Computed values

Pt₃HgIn₂ (No. 123) by mBEEF -> cell volume (Z = 1) 103.9 Å³
Mo5C2 (C2/c) by PBEsol -> conventional cell volume 356.2 Å³, number of formula units Z 4
platinum(IV) oxide (PtO₂) (No. 166) by r2SCAN+D3(BJ) -> conventional cell volume (hexagonal axes) 107.3 Å³, number of atoms in the cell 9, volume per atom 11.93 Å³
In3GaNSb3 (Pm) by PET-OMat-S (machine-learned potential) -> volume of the conventional unit cell (Z = 1) 232.0 Å³